Compound & Space group & Functional & Remark & Result \\
\hline
Zr$_{2}$Cd$_{3}$In$_{3}$ & Pmmm, no. 47 & DFT-r2SCAN & - & cell volume (Z = 1) 171.0 Å³ \\
Ca2EuLa3Zn3In3 & Imm2 & DFT-r2SCAN & - & cell volume 679.3 Å³; number of atoms in the cell 24 \\
Ce2Ir3PdSi4 & P-4m2 & DFT-PBEsol & - & cell volume (Z = 1) 168.4 Å³ \\
Cu$_{2}$BiCl & R3m, no. 160 & MACE-MPA-0 (machine-learned potential) & - & cell volume (hexagonal axes) 266.6 Å³; number of atoms in the cell 12 \\
ZrNb$_{3}$Al$_{2}$C$_{2}$ & P3m1, no. 156 & r2SCAN+rVV10 & - & cell volume 120.8 Å³; number of formula units Z 1; volume per atom 15.10 Å³ \\
Cs$_{4}$Ge(P$_{2}$Se$_{6}$)$_{2}$ & Pca2$_{1}$, no. 29 & revPBE & it relaxed far from the starting structure & cell volume 3496 Å³; number of formula units Z 4; volume per atom 41.62 Å³ \\
YB2 & I4/mmm & DFT-PBEsol & - & cell volume (6 atoms) 89.92 Å³ \\
Ba$_{8}$Sr$_{3}$ & C2/m, no. 12 & DFT-r2SCAN & - & cell volume 1419 Å³; number of atoms in the cell 22 \\
SbPO$_{4}$ & Cmcm, no. 63 & DFT-HSE06 & - & cell volume (Z = 4) 340.3 Å³ \\
CuNi$_{2}$O$_{3}$ & C2/m, no. 12 & r2SCAN+U & - & cell volume 113.4 Å³; number of atoms in the cell 12 \\
KBeAs & P4/nmm & DFT-HSE06 & - & cell volume 129.2 Å³; number of formula units Z 2 \\
Nb2TeSe3I4 & P1 & r2SCAN+D4 & - & cell volume (10 atoms) 318.5 Å³ \\
WAl$_{2}$ & Fm-3m, no. 225 & DFT-PBEsol & - & cell volume (12 atoms) 224.5 Å³ \\
YAl3B2N6 & P3m1 & PET-MAD-S 1.6 (machine-learned potential) & - & cell volume (12 atoms) 119.9 Å³ \\
Hf$_{2}$Zr$_{3}$C$_{5}$ & R-3m, no. 166 & DFT-PBE & - & cell volume (hexagonal axes) 385.7 Å³; number of atoms in the cell 30 \\
Tb$_{2}$Ir$_{5}$P$_{2}$ & P4/mmm, no. 123 & DFT-r2SCAN & - & cell volume (9 atoms) 145.3 Å³ \\
Mn$_{3}$(BF$_{4}$)$_{2}$F$_{4}$ & C2, no. 5 & r2SCAN+U & - & cell volume 426.0 Å³; number of formula units Z 2 \\
In$_{2}$Au$_{4}$SbBi & Cmme, no. 67 & PET-MAD-S 1.6 (machine-learned potential) & - & cell volume (32 atoms) 751.6 Å³ \\
Y$_{2}$Si$_{2}$Se$_{7}$ & C2/m, no. 12 & DFT-r2SCAN & - & cell volume (22 atoms) 624.7 Å³ \\
NiAuBi$_{2}$ & P-3m1, no. 164 & DFT-r2SCAN & - & cell volume (Z = 1) 89.84 Å³ \\
SiO$_{2}$ & C2, no. 5 & Tersoff (force field) & - & cell volume 449.7 Å³; number of formula units Z 8 \\
TiP2O6F2 & P-3 & DFT (LDA) & - & cell volume (11 atoms) 131.1 Å³ \\
Cs$_{2}$Gd$_{2}$Bi$_{2}$S & I4/mmm, no. 139 & r2SCAN+rVV10 & - & cell volume 552.0 Å³; number of atoms in the cell 14; volume per atom 39.43 Å³ \\
YSbSi$_{2}$As$_{8}$Te$_{6}$ & P3, no. 143 & r2SCAN+rVV10 & - & cell volume 557.8 Å³; number of atoms in the cell 18 \\